DFT results

According to SCAN+rVV10, V₂Li₂MgBaO₈ (P-3) has a cell volume V (14 atoms) of 166.8 Å³. At the DFT-PBEsol level, Sc₂SiTe (R3m) shows a conventional cell volume (hexagonal axes, 12 atoms) of 268.7 Å³. According to DFT-r2SCAN, RhMoZrHf (P4mm) has a volume of the conventional unit cell (4 atoms) of 71.35 Å³. At the MACE-MPA-0 (machine-learned potential) level, NiCo₃Mn (Cm) shows a cell volume V of 112.7 Å³ and a number of formula units Z of 2. At the MACE-MPA-0 (machine-learned potential) level, BiAlO3 (Pmm2) shows a unit cell volume (5 atoms) of 64.52 Å³. According to revPBE, face-centered cubic aluminum has a volume of the unit cell (4 atoms) of 66.92 Å³. According to DFT-HSE06, ordered BeSe₀.₂₅S₀.₇₅ (P-43m) has a cell volume (8 atoms) of 119.6 Å³. At the DFT-r2SCAN level, PdMn₄V₅ (P4/mmm) shows a unit cell volume (10 atoms) of 136.0 Å³. At the rev-vdW-DF2 level, Mo₂CsBr₇ (Fmm2) shows a conventional cell volume (Z = 4) of 1160 Å³. According to r2SCANh, phenakite-type lithium molybdate has a volume of the unit cell (hexagonal axes) of 1682 Å³, a number of atoms in the cell of 126 and a volume per atom of 13.35 Å³. According to r2SCAN+rVV10, MnSr₃Te₄ (R-3m) has a cell volume V (hexagonal axes) of 807.4 Å³ and a number of atoms in the cell of 24. At the r2SCAN+rVV10 level, technetium tribromide (Pmmn) shows a volume of the conventional unit cell of 437.0 Å³, a number of atoms in the cell of 16 and a volume per atom of 27.31 Å³. At the MS0 level, YLuV2O8 (I-4m2) shows a conventional cell volume of 315.6 Å³ and a number of atoms in the cell of 24. According to r2SCAN+rVV10, BaHgTe2 (P21/c) has a cell volume V (Z = 4) of 599.8 Å³. At the DFT-r2SCAN level, CuRuO4 (Pnc2) shows a unit cell volume (12 atoms) of 119.8 Å³. According to DFT-r2SCAN, Zn₃CaSr₂Ba₆ (Cmm2) has a conventional cell volume of 1091 Å³ and a number of formula units Z of 2. At the DFT-PBEsol level, Ag₄SbBi (F-43m) shows a cell volume (Z = 4) of 490.2 Å³ and a volume per atom of 20.43 Å³. According to DFT-PBE, wurtzite AlSb (P63mc) has a conventional cell volume (Z = 2) of 121.2 Å³. According to MACE-MPA-0 (machine-learned potential), BeZnO2 (Pmn21) has a unit cell volume of 75.15 Å³, a number of atoms in the cell of 8 and a volume per atom of 9.394 Å³. At the DFT-r2SCAN level, La2PdThO6 (P4/mmm) shows a unit-cell volume (Z = 1) of 147.9 Å³ and a volume per atom of 14.79 Å³. At the DFT-PBEsol level, gallium(III) selenide (C2/m) shows a unit cell volume (20 atoms) of 450.4 Å³. At the DFT-PBEsol level, NbTiSr₂O₆ (P4/mmm) shows a cell volume (Z = 1) of 124.2 Å³. According to DFT-r2SCAN, Cs₃SbS₃ (R3m) has a unit cell volume (hexagonal axes, Z = 3) of 800.8 Å³. According to PET-OMat-S (machine-learned potential), MgCd₂SSe₂ (P3m1) has a volume of the unit cell (Z = 1) of 165.5 Å³ and a volume per atom of 27.59 Å³.